Computed values

Q: What does G₀W₀@r2SCAN give for KYTe4 (P4/nbm) (start: r²SCAN, carriers: electrons)?
A: The G0W0 electron effective mass along the lightest direction is 0.41 m_0, the G0W0 electron effective mass along the heaviest direction is 10.94 m_0, the assured G0W0 electron DOS effective mass is 3.44 m_0, the electron complexity factor (G0W0) is 13.6 and the assured electron complexity factor (G0W0) is 13.6.